First-principles data

| Compound | Symmetry | Method | ΔH_mix relative to BeCd4S5 (I-4) and BeHg4S5 (I-4) [meV per atom] |
|---|---|---|---|
| BeCd2Hg2S5 | P1 | GGA-PBEsol | 0.341 |